crystal; symmetry; system; functional; remark; formation energy with Fermi level in mid gap [eV]
trigonal CdMg₂O₃; #164; hydrogen interstitial defect, growth conditions giving the lowest defect formation energy; r2SCAN with HSE06 band edges; -; 0.80
orthorhombic tin monoxide; #31; magnesium on the tin site, growth conditions giving the lowest defect formation energy; r2SCAN+rVV10 with HSE06 band edges; -; 1.33
wurtzite BeSe; P63mc; O on Se's site, in the growth that favours it most; r2SCAN with HSE06 band edges; -; 2.15
monoclinic CuYSe₂; #10; copper self-interstitial, growth conditions giving the lowest defect formation energy; r2SCAN with HSE06 band edges; -; 0.50
BiCu3S3; P212121; Mg on Cu's site, site 4a at 0.06 0.17 0.6, in the growth that favours it most; r2SCAN with HSE06 band edges; -; 0.87
orthorhombic CuErS₂; #62; erbium self-interstitial, growth conditions giving the lowest defect formation energy; r2SCAN with HSE06 band edges; -; 3.43
orthorhombic ScCuSb₂S₅; #36; hydrogen interstitial defect, growth conditions giving the lowest defect formation energy; r2SCAN+rVV10 with HSE06 band edges; -; 1.27
2H-molybdenum sulfide selenide; -; selenium-on-molybdenum antisite defect, growth conditions giving the lowest defect formation energy; r2SCAN+rVV10 with HSE06 band edges; further charges may be stable; 3.62
zinc-blende ZnSe; -; zinc-on-selenium antisite defect, growth conditions giving the lowest defect formation energy; r2SCAN with HSE06 band edges; -; 2.54
trigonal Cu₂Mg₂Sr₃As₄; #164; strontium-site vacancy, growth environment most conducive to this defect, lattice site 2c (0, 0, 0.27); r2SCAN with HSE06 band edges; -; 0.62
orthorhombic Pt₃Rb₂S₄; #69; hydrogen interstitial defect, growth conditions giving the lowest defect formation energy; r2SCAN+rVV10 with HSE06 band edges; -; 1.95
Cd4SeS3; Pmn21; N on Se's site, in the growth that favours it most; r2SCAN+rVV10 with HSE06 band edges; further charges may be stable; 3.05
α-pentalithium aluminate; -; nitrogen on the oxygen site, growth environment most conducive to this defect, lattice site 8c (0.01, 0.51, 0.75); r2SCAN with HSE06 band edges; -; 2.02
rhombohedral Al₆Ge₅; #167; silicon on the germanium site, 18e position (0.35, 0, 0.25), grown under conditions most conducive to this defect; r2SCAN with HSE06 band edges; -; 0.22
LiTiF5; C2/c; Pm on Li's site, in the growth that favours it most; r2SCAN with HSE06 band edges; further charges may be stable; -2.61
ZnO; F-43m; O vacancy, in the growth that favours it most; r2SCAN with HSE06 band edges; further charges may be stable; 0.30
BiCoSe; P213; P on Se's site, in the growth that favours it most; r2SCAN with HSE06 band edges; -; 1.34
tetragonal ordered In₀.₅Al₀.₅P; #115; indium-on-aluminum antisite defect, growth conditions giving the lowest defect formation energy; r2SCAN with HSE06 band edges; -; -0.02
tetragonal ordered Sr₀.₅Ca₀.₅O; #141; calcium-on-strontium antisite defect, growth conditions giving the lowest defect formation energy; r2SCAN with HSE06 band edges; -; 0.00
CdS; P63mc; F on S's site, site 2b at 1/3 2/3 0.44, in the growth that favours it most; r2SCAN+rVV10 with HSE06 band edges; further charges may be stable; 0.51
hexagonal Ba₃BO₃P; #194; barium-site vacancy, 4f site at (1/3, 2/3, 0.6), at the chemical potential limit minimizing the defect formation energy; r2SCAN with HSE06 band edges; further charges may be stable; 0.83
tetragonal TiPdO₄; #109; fluorine on the oxygen site, Wyckoff position 8b (0, 0.3, 0.5), chemical potentials fixed by the host's decomposition products; r2SCAN with HSE06 band edges; further charges may be stable; 0.04
cubic ordered GaAs₀.₈₇₅P₀.₁₂₅; #216; phosphorus-on-gallium antisite defect, 16e position (0.13, 0.13, 0.13), grown under conditions most conducive to this defect; r2SCAN with HSE06 band edges; further charges may be stable; 1.83
Sr3AlP3; Cmce; Sm on Sr's site, site 8f at 0 0.17 0.15, in the growth that favours it most; r2SCAN+rVV10 with HSE06 band edges; -; 0.40
monoclinic ordered CaHf₀.₅Zr₀.₅O₃; #14; hafnium-site vacancy, growth conditions giving the lowest defect formation energy; r2SCAN with HSE06 band edges; -; 2.70
BaMg2Bi2; P-3m1; Li on Mg's site, in the growth that favours it most; r2SCAN+rVV10 with HSE06 band edges; -; 0.15
rhombohedral ScY₃O₆; #148; scandium-site vacancy, Wyckoff position 3b at (0, 0, 0.5), most favourable chemical potential limit for the defect; r2SCAN with HSE06 band edges; -; 2.29
Zn5SeS4; I-4m2; Se on S's site, site 4f at 0 0.5 0.65, in the growth that favours it most; r2SCAN with HSE06 band edges; -; 0.06
orthorhombic hafnia; #29; iron interstitial defect, growth conditions giving the lowest defect formation energy; r2SCAN with HSE06 band edges; further charges may be stable; 3.69
trigonal Zn₂SrSb₂; #164; carbon on the antimony site, growth conditions giving the lowest defect formation energy; r2SCAN+rVV10 with HSE06 band edges; -; 2.84
tetragonal AlCd₂AgS₄; #121; sulfur-site vacancy, growth conditions giving the lowest defect formation energy; r2SCAN with HSE06 band edges; -; 2.17
K2Sn(NH2)6; R-3; O on N's site, in equilibrium with the phases into which the crystal would decompose; r2SCAN with HSE06 band edges; further charges may be stable; 0.27